Calculated properties

| Formula | Space group | Functional | Result |
|---|---|---|---|
| RaGeSi5N8 | Pmn21 | DFT-HSE06 | unit cell volume (Z = 2) 371.4 Å³; volume per atom 12.38 Å³ |
| Mg2Zr3Cu | P4/mmm | DFT-PBEsol | unit cell volume 119.2 Å³; number of atoms in the cell 6 |
| CaSc2SiO6 | Cc | rigid-ion Morse (force field) | unit cell volume 502.9 Å³; number of atoms in the cell 40; volume per atom 12.57 Å³ |
| ZrZnInAl | Pmmm, No. 47 | DFT-r2SCAN | unit cell volume 73.36 Å³; number of formula units Z 1 |
| Te2Se | R3m, No. 160 | DFT (LDA) | unit cell volume (hexagonal axes) 256.3 Å³; number of atoms in the cell 9; volume per atom 28.48 Å³ |
| LiNbRuPb | F-43m, No. 216 | DFT-HSE06 | unit cell volume (Z = 4) 256.1 Å³ |
| In4Sn2GaBi | P-4m2, No. 115 | DFT-r2SCAN | unit cell volume 212.9 Å³; number of atoms in the cell 8; volume per atom 26.61 Å³ |
| Ba4Bi3SiO12 | R-3, No. 148 | DFT-r2SCAN | unit cell volume (hexagonal axes) 897.0 Å³; number of atoms in the cell 60 |
| Cu2Cd2O5 | P42/m | DFT-r2SCAN | unit cell volume 210.8 Å³; number of formula units Z 2 |
| Cr3P2O8 | P21/c, No. 14 | PBE+U | unit cell volume (26 atoms) 322.4 Å³ |
| InZr4Te8 | R-3m, No. 166 | DFT-r2SCAN | unit cell volume (hexagonal axes) 1344 Å³; number of formula units Z 3 |
| PbGeO4 | Pmn21 | DFT-PBEsol | unit cell volume (12 atoms) 140.5 Å³; volume per atom 11.71 Å³ |
| Mo2V2C3 | R3m, No. 160 | PET-OMAD-S (machine-learned potential) | unit cell volume (hexagonal axes, Z = 3) 215.5 Å³ |
| NaLaS2 | R-3m, No. 166 | revTPSS | unit cell volume (hexagonal axes, Z = 3) 305.9 Å³; volume per atom 25.49 Å³ |
| Zn3In2S6 | P3m1, No. 156 | DFT-PBE | unit cell volume 242.8 Å³; number of atoms in the cell 11 |
| Sr2LaSe3 | C2/m | r2SCAN+rVV10 | unit cell volume 704.2 Å³; number of atoms in the cell 24 |